Calculated properties

r2SCAN+D4 gives ScO(OH)·H2O in #4 a unit cell volume (14 atoms) of 129.6 Å³.
r2SCAN meta-GGA predicts that full-Heusler MnNi2Sb has a cell volume V of 219.1 Å³ and a number of formula units Z of 4.
GFN1-xTB (tight binding) gives hcp copper in #194 a volume of the unit cell of 27.98 Å³, a number of atoms in the cell of 2 and a volume per atom of 13.99 Å³.
r2SCAN meta-GGA gives Ca3SiO4Br2 in P-1 a volume of the conventional unit cell (20 atoms) of 357.8 Å³.